First-principles data

Q: What does HSE06 give for Ta3O6N (Cm)?
A: The calculated band gap is 3.36 eV.